Simulation summary

LiBaBS3 [P2_1/c] | r2SCAN | computed Eg: 2.49 eV
Ga2AlP2Bi [I-4m2], at the lattice parameters of Ga2AlP2Sb | GW (G₀W₀@r2SCAN) | computed Eg: 0.80 eV
Rh4ZnGe2 [P4/mmm] | r2SCAN | average Bader volume of Rh: 16.5 Å3 | average Bader volume of Zn: 9.5 Å3 | average Bader volume of Ge: 12.2 Å3
MgPt5P [P4/mmm], silver on the magnesium site, substitution level 1/4 | LDA | electronic density of states near the Fermi level (within about 0.4 eV): 0.517 states/eV per atom
Ir2TiGe [I4/mmm] | r2SCAN | average Ir Bader charge: -0.94 e | average Ti Bader charge: 1.56 e | average Ge Bader charge: 0.33 e
La4Ga3Ge [Pmm2] | r2SCAN | bulk modulus K: 53 GPa
CsGa2H3P2O10 [P2_1/c] | HSE06 | computed Eg: 6.54 eV
C10H8Br2N2Pb [C2/c] | r2SCAN+rVV10 | ΔHf: -0.13 eV per atom